Crystal	Space group	Case	Theory	Λ$_{median}$ of heat-carrying phonons [nm]	Median phonon group velocity (heat-carrying modes) [km/s]	Median relaxation time τ of the heat carriers [ps]
MnSc$_{2}$CrO$_{6}$	P2$_{1}$/c, monoclinic	absolute temperature 300 K	r²SCAN+U	43	4.3	7.2
Ga$_{5}$P$_{3}$Te$_{2}$S	Pmm2, orthorhombic	absolute temperature 300 K	DFT (r2SCAN)	140	2.2	58